Calculated properties

Li2Mg2O(O2)2 (P-3m1) by r2SCAN+rVV10 → conventional cell volume 82.80 Å³, number of atoms in the cell 9
4H-Au (P63/mmc) by DFT-PBE → unit cell volume (4 atoms) 71.82 Å³
Ag3SBr (silver sulfide bromide) (R3) by DFT-r2SCAN → volume of the conventional unit cell (hexagonal axes, 15 atoms) 336.0 Å³
Mn2Nb5 (I4/mmm) by DFT-PBEsol → cell volume V 217.1 Å³, number of atoms in the cell 14, volume per atom 15.50 Å³